Simulation summary

VTiMo2O8 (#65) by DFT-PBEsol (remark: not the ground state; doubtful) => volume of the unit cell 250.7 Å³, number of formula units Z 2